DFT results

SiGe covered by a-La0.9Ga0.1O1.5 by r2SCAN (remark: a learned potential made the glass; this method failed its lab check) => density of the insulating layer 5.923 g/cc, electronic dielectric constant of the gate insulator 4.072
monolayer WS2 covered by a-Ti0.6Be0.4O1.6 by r2SCAN (remark: a learned potential made the glass; this method failed its lab check) => density of the insulating layer 3.174 g/cc, electronic dielectric constant of the gate insulator 4.152
4H-SiC covered by a-LaScO3 by r2SCAN (remark: a learned potential made the glass) => density of the insulating layer 5.050 g/cc, electronic dielectric constant of the gate insulator 4.164
GaN covered by a-La0.9Lu0.1O1.5 by r2SCAN (remark: a learned potential made the glass) => density of the insulating layer 6.270 g/cc, electronic dielectric constant of the gate insulator 4.100
4H-SiC covered by a-Hf0.9Er0.1O1.95 by r2SCAN (remark: a learned potential made the glass) => density of the insulating layer 9.007 g/cc, electronic dielectric constant of the gate insulator 4.079